r2SCAN+rVV10 gives Ca4As2O(001) with a potassium bromide (100) overlayer a work of separation of 0.710 J/m², a shortest distance across of 2.98 Å and an interface dipole of -0.673 eV.